compound; space group; functional; result
Ca2Mg5Zn5; Pmmm; DFT (r2SCAN); "elastic constant C44 28.9 GPa; elastic constant C55 34.3 GPa; elastic constant C66 38.1 GPa"
Mg4In15Ga; P4/mmm; DFT (r2SCAN); "elastic constant C11 58.1 GPa; elastic constant C12 38.1 GPa; elastic constant C13 39.0 GPa; elastic constant C33 58.3 GPa; elastic constant C44 9.7 GPa; elastic constant C66 9.8 GPa"